| compound | symmetry | system | method | surface energy [J/m2] |
|---|---|---|---|---|
| Ba3CrS5 | P63/mcm | (11-20) surface, ending in S over 2 Ba | r²SCAN | 0.58 |
| Ni₂Pt(100) slab | C2/m | outermost layer NiPt, subsurface 2 Ni | r²SCAN | 2.17 |
| TaIrZn₂(110) slab | F4̄3m | d_slab = 6.5 Å | GGA-PBEsol | 2.03 |
| LaCu2In2 | P4/nmm | (112) surface | r²SCAN+rVV10 | 1.21 |